According to PBEsol+DMFT, Rh2Ga2Sn (P-3m1) has a Sommerfeld parameter γ of 6.935 mJ/(mol K²).
At the DFT-r2SCAN level, InPd6Sb2 (P-62m, No. 189) shows a distance to the convex hull of 14 meV atom⁻¹, an atomization energy per atom of 4.05 eV per atom, an electronic density of states at the Fermi level N(EF) of 0.18 per eV per atom, a bare Sommerfeld coefficient of 3.96 mJ/(mol K²), a theoretical density of 10.7 g/cm³ and a DFT+SOC formation energy of -0.473 eV per atom.
According to r2SCAN+rVV10, indium(I) selenide (In2Se) (C2/m, No. 12) has a distance to the convex hull of 55 meV atom⁻¹, an atomization energy per atom of 3.05 eV per atom, an electronic density of states at the Fermi level N(EF) of 0.28 per eV per atom, a bare Sommerfeld coefficient of 1.95 mJ/(mol K²) and a theoretical density of 6.38 g/cm³. Experiment gives In2Se (phase not stated) a density of 6.17 g/cm³.
At the r2SCAN+rVV10, harmonic, at constant volume level, BaRbP (P-421m, No. 113) (element: Ba) shows a molar heat capacity at constant volume at 298 K (harmonic, r²SCAN) of 72.9 J/(mol K).